First-principles data

## FeCo₈ [I4/mmm]
r2SCAN results
volume of the conventional unit cell (18 atoms): 195.8 Å³

## CdSiSb2 [I-42d]
PET-OMat-S+D3(BJ) (machine-learned potential) results
volume of the conventional unit cell: 479.4 Å³
number of formula units Z: 4
volume per atom: 29.96 Å³

## Fr₂CuBrCl₃ [I4mm]
r2SCAN+rVV10 results
cell volume: 444.8 Å³
number of atoms in the cell: 14

## NbW4Cr5 [P4/mmm]
LDA results
unit cell volume (Z = 1): 133.1 Å³